Compound	Space group	Method	Result
GeO2	P6322	r2SCAN+D3(BJ)	unit cell volume 208.4 Å³; number of formula units Z 4
C4H12CuN2O4	No. 14	r2SCAN+rVV10	unit-cell volume (Z = 2) 369.8 Å³; volume per atom 8.040 Å³
CaTbMo2O8	I-4	r2SCAN+U	unit cell volume (Z = 2) 304.6 Å³
Ag2SiS3	No. 36	r2SCAN+D3(BJ)-ATM	cell volume V (Z = 4) 503.2 Å³
BaMg4GeSi2	P4/mmm	WC	conventional cell volume (8 atoms) 181.3 Å³
Eu	No. 229	r2SCAN+D4	unit cell volume 85.38 Å³; number of atoms in the cell 2
YNbRu2	P4/mmm	DFT-r2SCAN	volume of the unit cell (4 atoms) 70.52 Å³; volume per atom 17.63 Å³
nickel gallium arsenide Ni3GaAs3	No. 166	r2SCAN+rVV10	conventional cell volume (hexagonal axes, 21 atoms) 298.6 Å³
RbTaB2O6	No. 8	DFT-r2SCAN	volume of the conventional unit cell (Z = 2) 284.2 Å³
sylvanite (AgAuTe4)	-	r2SCAN+rVV10	conventional cell volume (12 atoms) 340.7 Å³
cubic TaC	-	DFT-PBEsol	conventional cell volume (8 atoms) 87.51 Å³
barium strontium lead oxide BaSrPb2O6	No. 225	DFT (LDA)	volume of the conventional unit cell 598.0 Å³; number of formula units Z 4